Simulation summary

When Ru7Al5Ba20O44 (Pm) is calculated with r2SCAN meta-GGA, the net magnetic moment per formula unit is 2.58 μB.

When Ni2Fe3Y (P6/mmm) is calculated with r2SCAN meta-GGA, the net magnetic moment per formula unit is 8.69 μB.

When CuMnTe2 (I-42d) is calculated with r2SCAN+rVV10, the net magnetic moment per formula unit is 4.0 μB.

When Ca2TlNaS4 (Cmmm) is calculated with r2SCAN+rVV10, the net magnetic moment per formula unit is 0.00 μB.

When SnFeZnO4 (Imma) is calculated with r2SCAN+U, the net magnetic moment per formula unit is 0.00 μB.

We ran r2SCAN meta-GGA on MgCaSi (Pnma) and found that its net magnetic moment per formula unit is 0.00 μB.

We ran HSEsol on Co5Si6 (Immm) (remark: another spin order may be lower) and found that its net magnetic moment per formula unit is 3.33 μB.

When ZrPu2Tl3Te6 (C2/m) is calculated with r2SCAN+rVV10, the net magnetic moment per formula unit is 11.00 μB.

We ran r2SCAN+rVV10 on Pt2MnSe6 (C2/m) and found that its net magnetic moment per formula unit is 0.00 μB.

When In7Ir9S24 (R3) is calculated with r2SCAN+rVV10, the net magnetic moment per formula unit is 0.00 μB.

We ran r2SCAN meta-GGA on NaLiC12 (P-6m2) and found that its net magnetic moment per formula unit is 0.00 μB.

We ran BLYP on Rb2NaMnH6 (P-3m1) (remark: another spin order may be lower) and found that its net magnetic moment per formula unit is 2.0 μB.

When CuCrO2 (R-3m) is calculated with optB88-vdW (remark: in its own antiferromagnetic order), the net magnetic moment per formula unit is 0.00 μB.

We ran DFT (PBE) on V5Mo3MnSn (Cm) and found that its net magnetic moment per formula unit is 0.00 μB.

When CoPd6Sb (P4/mmm) is calculated with SOGGA11 (remark: another spin order may be lower), the net magnetic moment per formula unit is 3.12 μB.

When chalcopyrite InAgS2 (I-42d) is calculated with r2SCAN meta-GGA, the net magnetic moment per formula unit is 0.00 μB.

When InBiBa2SeS4 (Cmc21) is calculated with r2SCAN+rVV10, the net magnetic moment per formula unit is 0.00 μB.

We ran r2SCAN meta-GGA on Zr8N9 (P-31m) and found that its net magnetic moment per formula unit is 0.00 μB.

We ran rev-vdW-DF2 on Al3Fe2Mn (P4/mmm) and found that its net magnetic moment per formula unit is 3.10 μB.

We ran HSE06 hybrid DFT on delta-AlLiO2 and found that its net magnetic moment per formula unit is 0.00 μB.

When SnFe3 (P63/mmc) is calculated with DFT (PBEsol), the net magnetic moment per formula unit is 6.53 μB.

We ran PBEsol+SOC on PdCo2GeSi2 (P4/mmm) (remark: another spin order may be lower) and found that its net magnetic moment per formula unit is 1.07 μB.

We ran r2SCAN meta-GGA on GaInS2 (C2/c) and found that its net magnetic moment per formula unit is 0.00 μB.

When Fe2BC (Amm2) is calculated with WC (remark: another spin order may be lower), the net magnetic moment per formula unit is 2.30 μB.